Simulation summary

r2SCAN+rVV10 predicts that Lu2HgS4 (No. 62) has a volume of the unit cell of 658.0 Å³ and a number of atoms in the cell of 28.

DFT-r2SCAN gives LaCoPdAs2 (P4/nmm) a volume of the unit cell (Z = 2) of 178.8 Å³ and a volume per atom of 17.88 Å³.

r2SCAN+rVV10 predicts that CdIn2SnO6 (No. 187) has a volume of the unit cell of 136.0 Å³ and a number of atoms in the cell of 10.

DFT-r2SCAN gives Ni3AuN (No. 47) a volume of the unit cell of 55.90 Å³ and a number of formula units Z of 1.

DFT-r2SCAN predicts that Ti6Ga2C (No. 123) has a volume of the unit cell (Z = 1) of 135.9 Å³.

r2SCANh gives LiCu3TiS4 (No. 215) a unit cell volume (Z = 1) of 164.3 Å³.

PET-MAD-S 1.6 (machine-learned potential) predicts that Ni3Al (No. 59) has a unit cell volume (8 atoms) of 87.80 Å³ and a volume per atom of 10.98 Å³.

PET-MAD-S 1.6 (machine-learned potential) predicts that LiAg (No. 187) has a cell volume of 32.06 Å³, a number of atoms in the cell of 2 and a volume per atom of 16.03 Å³.

PET-MAD-S 1.6 (machine-learned potential) predicts that SrLaSi4 (No. 119) has a unit-cell volume (12 atoms) of 265.6 Å³ and a volume per atom of 22.13 Å³.

DFT-r2SCAN gives KNaPtH6 (F-43m) a unit cell volume (Z = 4) of 466.9 Å³ and a volume per atom of 12.97 Å³.

DFT-r2SCAN predicts that WAlO4 (No. 47) has a unit cell volume of 122.9 Å³, a number of atoms in the cell of 12 and a volume per atom of 10.24 Å³.

DFT-r2SCAN predicts that Sc2HfGe2 (No. 127) has a unit cell volume of 196.6 Å³ and a number of formula units Z of 2.